Simulation summary

Formula	Symmetry	Method	Result
rhombohedral Li(O₂)₄	R3̄m	r2SCAN+rVV10	O-2p N(EF) per eV per O atom 0.028
monoclinic LaCeCuS₄	P2₁/m	r²SCAN	spin polarization P of the electric current -19 %